Compound & Symmetry & System & Functional & Eu Mössbauer isomer shift with respect to EuF3 [mm/s] & Eu quadrupole coupling constant [mm/s] & Main component Vzz of the EFG tensor at Eu [×10²¹ V/m²] & Eu quadrupolar asymmetry parameter ηQ \\
\hline
Eu2LuS3 & P-3m1, No. 164 & 151Eu nuclear gamma resonance (NGR) spectrum & DFT (r2SCAN) & -10.5 & -2.59 & -2.06 & 0.00 \\